With r2SCAN+rVV10 shifted to the HSE06 gap, we obtain for Ba2ScInSe5 (Cmc2_1, No. 36) a refractive index at long wavelengths of 2.53, an electronic permittivity of 6.38, a refractive index at 589 nm of 2.78, a birefringence at long wavelengths of 0.064, a birefringence at 589 nm of 0.097 and an onset of direct absorption at 1 per μm of 2.29 eV.

With PET-MAD-S 1.6 (machine-learned potential), we obtain for Mg4TeO3 (P6_3mc, No. 186) a volume of 16.0 Å³ per atom.

Calculations on La6Al3Se14 (P3, No. 143) with r2SCAN+rVV10 yield a formation energy of -1.86 eV per atom.

With r2SCAN+rVV10 shifted to the HSE06 gap, we obtain for half-Heusler LiMgBi (F-43m) a refractive index at long wavelengths of 3.17, an electronic permittivity of 10.1, a refractive index at 589 nm of 3.80, an onset of direct absorption at 1 per μm of 1.19 eV, a computed onset above band gap of 0.07 eV and an onset of direct absorption at 10 per μm of 2.26 eV.